Calculated properties

K3SnAs3 (Cm, monoclinic); r2SCAN+rVV10; Vzz at the Sn nucleus: -18.6 ×10²¹ V/m²; electric field gradient asymmetry η at the tin nucleus: 0.41
SnSiSe3 (P21/c, monoclinic), antisite Se on the Sn sublattice (Se(Sn)), in the growth environment that most promotes this defect; r2SCAN+rVV10 with HSE06 band edges (remark: further charges may be stable); energy of defect formation with the Fermi level at the gap centre: 1.30 eV
orthorhombic SrZrO3(010) on a CrN(100) substrate; r2SCAN+rVV10; work of separation: 2.67 J/m^2; minimum interfacial distance: 2.06 angstrom; dipole potential step across the interface: -1.14 eV
Pb2SnBr6 (R-3m, rhombohedral), P = 2 GPa; LDA; minimum optical phonon frequency ω_min at the Γ point (imaginary modes negative): 24.18 cm-1
V3Mn (R-3m); r2SCAN; Néel temperature TN: 958 K; magnetic transition temperature (MFA): 1530 K; Curie–Weiss temperature: -2640 K; magnon energy bandwidth: 625 meV; spin-wave velocity along the fastest direction: 170 km/s; minimum spin-wave velocity: 93 km/s
Mg6Pd5Cu (Immm, orthorhombic); r2SCAN; plasma energy ħω_p: 7.09 eV; rms electron group velocity at EF: 9.21 ×10⁵ m/s; product of resistivity and mean free path: 9.42 ×10⁻¹⁶ Ω m²; min. plasma freq.: 6.28 eV; plasma frequency along the direction where it is highest: 7.57 eV; resistivity–mean free path product along the best axis: 8.61 ×10⁻¹⁶ Ω m²
PdTe5 (P2/m, monoclinic); r2SCAN+rVV10; Pd 4d PDOS at EF (states/eV/Pd atom): 0.25; Te 5s PDOS at EF (states/eV/Te atom): 0.024; Te 5p PDOS at EF (states/eV/Te atom): 0.36
Ba9Sc2Si6O24 (R-3); r2SCAN; elastic tensor component C11: 166 GPa; elastic tensor component C12: 59.8 GPa; elastic tensor component C13: 44.8 GPa; elastic tensor component C33: 174 GPa; elastic tensor component C44: 46.7 GPa; elastic tensor component C14: -0.8 GPa
La2Pd4Cu3 (Cmce, orthorhombic); r2SCAN; plasma energy ħω_p: 2.97 eV; rms electron group velocity at EF: 3.98 ×10⁵ m/s; product of resistivity and mean free path: 23.5 ×10⁻¹⁶ Ω m²; min. plasma freq.: 2.92 eV; plasma frequency along the direction where it is highest: 3.01 eV; resistivity–mean free path product along the best axis: 22.4 ×10⁻¹⁶ Ω m²
Mg3In12Bi (P4/mmm, tetragonal); r2SCAN; unscreened Drude plasma frequency ħω_p: 6.95 eV; lowest principal unscreened plasma frequency: 6.16 eV; lowest bulk plasmon energy: 11.27 eV; Q_LSP (−ε′/ε″) at 633 nm: 2.4; opaque-surface solar absorptance α_sol: 11 %; light transmittance τv of a 10 nm layer: 14 %
thallium dihydrogen phosphite (TlH2PO3) (Pna21, orthorhombic); r2SCAN; average QTAIM charge of Tl: 0.82 e; average QTAIM charge of H: 0.03 e; average QTAIM charge of P: 3.65 e; average QTAIM charge of O: -1.51 e
TlSbSiSe4 (P21/m); r2SCAN+rVV10; Vzz at the Tl nucleus: 6.35 ×10²¹ V/m²; electric field gradient asymmetry η at the thallium nucleus: 0.52; Vzz at the Sb nucleus: -9.00 ×10²¹ V/m²; electric field gradient asymmetry η at the antimony nucleus: 0.90; absolute value of eQV_zz/h at the antimony nucleus: 118 MHz; highest Sb NQR frequency: 31.8 MHz
Rb2NaGaO3 (C2/m, monoclinic); r2SCAN; ΔE_hull: 8 meV per atom; E_coh: 3.74 eV atom⁻¹; ρ: 4.25 g/cm³
Sc3Ni4B4C3 (I4/mmm, tetragonal); r2SCAN (remark: metallic, and in good metals electrons carry most of the heat); bulk/shear modulus ratio: 1.94; longitudinal wave speed cL: 8.02 km/s; transverse speed of sound: 4.43 km/s; Debye velocity: 4.94 km/s; θD: 675 K; amorphous limit of the lattice thermal conductivity: 2.0 W/mK
Zr2MnCoIr2Al2 (P-4m2, tetragonal); r2SCAN; theoretical band gap including spin-orbit coupling: 0.00 eV
Cd4SiSe6 (Cc); r2SCAN+rVV10; Vzz at the Si nucleus: -0.71 ×10²¹ V/m²; electric field gradient asymmetry η at the silicon nucleus: 0.67
MgBeSn2As4 (I-4, tetragonal); r2SCAN+rVV10; theoretical EP at the smallest direct gap: 6.03 eV
HgScF5 (Immm, orthorhombic); r2SCAN+SOC; valence-band spin splitting: 0.00 meV; k-linear spin-splitting coefficient of the valence band: 0.00 eV Å; conduction-band spin splitting Δc: 0.00 meV; linear spin-splitting coefficient of the conduction band: 0.00 eV Å
3C-barium ruthenate, double counting: following, kelvin: 600; r2SCAN+DMFT at 600 K; proportion of states on the magnetic ions at the poorer edge of the DMFT band gap, defined as 0 if the gap is absent or set by a broad band: 0.00 %
LaTaIr (P4/nmm, tetragonal); r2SCAN; real relative permittivity (n² − k²) at 633 nm: 4.7; optical dielectric constant (imaginary part, 633 nm): 17
MgZnTeSe (P3m1, trigonal), (10-13)-oriented surface; r2SCAN (remark: perhaps lowered by a distortion); specific surface energy: 0.54 J/m^2
BaScS2F (P4/mmm, tetragonal); HSE06; theoretical energy band gap: 2.26 eV
Fr2ZnF6 (Fm-3m, cubic); r2SCAN; density of states effective mass for electrons: 13 m_e; Nc at 300 K: 1.1e+21 cm^-3; energy separation to the next conduction band of the same spin: 0.00 eV; hole effective mass: 33 m_e; valence band DOS mass: 31 m_e; effective density of states in the valence band at 300 K: 4.4e+21 cm^-3
Ti5Hg4 (I4/mmm, tetragonal); r2SCAN; volume per atom: 18.6 Å^3/atom